r2SCAN+SOC gives Sr3W5N12 [Ia-3d] a valence spin splitting of 0.00 meV, a valence spin splitting coefficient α of 0.00 eV Å, a conduction spin splitting of 0.00 meV and a conduction spin splitting coefficient α of 0.00 eV Å.

r2SCAN+U+rVV10 predicts that Cs2MgNiCl6 [P-3m1] has a formation energy of -1.95 eV/atom.

r2SCAN+rVV10 with HSE06 band edges gives Zn on Si's site in stannite Cu2ZnSiTe4 [I-42m] (remark: further charges may be stable) a unpaired electrons (charge 0) of 0.00, a unpaired electrons (charge -1) of 1 and a unpaired electrons (charge -2) of 0.00.

r2SCAN predicts that TaP3 [Imm2] has a states at Fermi level with spin-orbit coupling of 0.08 per eV per atom and a cohesive energy with spin-orbit coupling of 4.92 eV/atom.